DFT results

crystal & symmetry & method & solar absorptance of a flat surface [%] & localized surface plasmon resonance quality factor −ε1/ε2 at 300 nm & reflectance R at λ = 300 nm [%] & visible light transmittance of a film 10 nm thick [%] \\
\hline
tetragonal Ca2MgTl3 & P4/mmm & r2SCAN meta-GGA & 23 & 0.84 & 58 & 47 \\